r2SCAN+rVV10 predicts that C$_{4}$H$_{6}$N$_{8}$O$_{8}$ (P2$_{1}$) has a ΔE$_{f}$ of -0.09 eV atom⁻¹.
MACE-MPA-0+D3(BJ) (machine-learned potential) predicts that the (100) surface of BaNb2O6 (Pbam) (12.1 Å film) has a specific surface energy of 0.93 J m⁻².
DFT-r2SCAN gives Au$_{3}$Ni (I4/mmm) a lattice parameter along the a axis of 4.009 Å, a lattice constant c of 7.878 Å, a D$_{calc}$ of 17.04 g/cm³ and an average nearest-neighbor distance ⟨d$_{NN}$⟩ of 2.810 Å.
DFT-r2SCAN predicts that NiCu5Zn6 (Immm) has a L* value of 88, an a* (CIELAB colour) of -6, a b* of 32 and a C* (CIELAB color) of 32.
WC gives Cu on the In site (Cu$_{\mathrm{In}}$) in wolframite indium orthoniobate (doped with 25% copper) a cell spin magnetic moment of 2 μB and a maximum site-projected spin moment of 0.831 μB.
DFT-PBEsol predicts that Ba2SnPbO6 (P4/mmm) has an average volume per atom of 14.8 Å³/atom.
DFT-r2SCAN predicts that the GeTe$_{2}$O$_{6}$(001) surface (P2$_{1}$/c) (terminated by O over Te) has an outward shift δz of outer O atoms with respect to mid-slab of -0.27 Å.
r2SCAN+U and HSE06 predicts that Ni$_{3}$Mg$_{5}$O$_{8}$ (R$\bar{3}$m) has a frequency of the highest polar LO mode of 685 cm^-1.